First-principles data

According to optB88-vdW, macedonite (PbTiO₃) has a unit cell volume (5 atoms) of 64.52 Å³ and a volume per atom of 12.90 Å³.

At the PET-OMat-S (machine-learned potential) level, Na₉Ga₄ (space group Cmcm) shows a unit-cell volume of 1396 Å³ and a number of formula units Z of 4.

At the vdW-DF-cx level, AlN (space group F-43m) shows a volume of the unit cell of 84.48 Å³ and a number of atoms in the cell of 8.

According to r2SCAN, Hg₃S₂F₂ (space group I2₁3) has a conventional cell volume of 548.2 Å³ and a number of atoms in the cell of 28.

According to r2SCAN, NbPt3Zn2 (space group P4/mmm) has a conventional cell volume (6 atoms) of 89.02 Å³ and a volume per atom of 14.84 Å³.

At the PET-MAD-S 1.6 (machine-learned potential) level, Ti4WRu3 (space group P4/mmm) shows a unit cell volume of 119.1 Å³, a number of atoms in the cell of 8 and a volume per atom of 14.89 Å³.

According to r2SCAN, SnRuIrO₆ (space group P4₂nm) has a unit cell volume (Z = 2) of 200.3 Å³.

At the PBEsol level, Cu₂NiSiSe₄ (space group Fmm2) shows a conventional cell volume of 629.9 Å³, a number of atoms in the cell of 32 and a volume per atom of 19.68 Å³.

According to r2SCAN, AgRuTaO₅ (space group P3) has a unit cell volume (Z = 3) of 299.8 Å³ and a volume per atom of 12.49 Å³.

At the r²SCAN+rVV10 level, Bi₃OTe₂ (space group P-3m1) shows a unit cell volume of 350.5 Å³, a number of atoms in the cell of 12 and a volume per atom of 29.21 Å³.

At the r2SCAN level, LiAlSi4O10 (space group P2) shows a volume of the unit cell (16 atoms) of 213.3 Å³.

According to PBEsol+D3(BJ), Na₄BaP₂ (space group R-3m) has a unit cell volume (hexagonal axes) of 492.9 Å³ and a number of formula units Z of 3.

At the optB86b-vdW level, Tl₃In₂F₇ (space group P1) shows a cell volume V of 237.6 Å³ and a number of formula units Z of 1.

At the r²SCAN+rVV10 level, PbCl₆ (space group P4/mmm) shows a volume of the conventional unit cell (7 atoms) of 204.0 Å³.

At the HSE06 level, TaZr₂Mo₅ (space group I4/mmm) shows a cell volume (16 atoms) of 273.1 Å³ and a volume per atom of 17.07 Å³.

At the PET-OMAD-S (machine-learned potential) level, SnAl₂ (space group Immm) shows a cell volume of 119.7 Å³, a number of atoms in the cell of 6 and a volume per atom of 19.95 Å³.

At the PBEsol level, CsKIn₃ (space group I4/mmm) shows a unit cell volume (Z = 4) of 747.2 Å³.

At the PET-MAD-S 1.6 (machine-learned potential) level, Rb₂NbSeI₂Br₃ (space group Fmm2) shows a unit cell volume of 1283 Å³, a number of formula units Z of 4 and a volume per atom of 35.64 Å³.

According to PBE, CaGa₂Sb₂ (space group R-3m) has a cell volume (hexagonal axes) of 432.1 Å³, a number of formula units Z of 3 and a volume per atom of 28.81 Å³.

At the PBEsol level, BaAs (space group C2/m) shows a unit cell volume of 255.7 Å³ and a number of formula units Z of 4.

At the MS2 level, TaAs (space group I41md) shows a volume of the conventional unit cell (Z = 4) of 136.1 Å³.

According to r²SCAN+rVV10, Mo₂Sb₃P₂ (space group P-1) has a volume of the conventional unit cell of 904.7 Å³ and a number of atoms in the cell of 42.

At the PBEsol level, Ca₂CeIr (space group Cmcm) shows a volume of the unit cell (Z = 4) of 463.6 Å³.

At the r2SCAN level, RbMn₅S₈ (space group P1) shows a unit cell volume of 279.9 Å³ and a number of formula units Z of 1.

According to PBE, CoNiSn₂ (space group Pnnm) has a unit-cell volume of 139.1 Å³, a number of atoms in the cell of 8 and a volume per atom of 17.38 Å³.

According to MACE-MPA-0 (machine-learned potential), TiCo₂Si (space group Fm-3m) has a unit cell volume of 185.8 Å³ and a number of atoms in the cell of 16.

At the r²SCAN+SOC level, Ag7Mg (space group Fmmm) shows a cell volume V (32 atoms) of 554.9 Å³.

According to r2SCAN, LiAg₃ (space group Pm-3m) has a unit cell volume (Z = 1) of 66.13 Å³.

At the SCAN level, Pt₂CuAl (space group Cmmm) shows a unit cell volume of 107.0 Å³, a number of atoms in the cell of 8 and a volume per atom of 13.37 Å³.

According to PBE+D3(BJ), AgH4BiO4 (space group P2/m) has a unit-cell volume (Z = 1) of 112.0 Å³.

At the PBEsol level, In2Al2PAs3 (space group P-4m2) shows a cell volume V of 198.1 Å³ and a number of formula units Z of 1.

According to r2SCAN, Ca2BN2H (space group P21/m) has a volume of the conventional unit cell (12 atoms) of 156.4 Å³.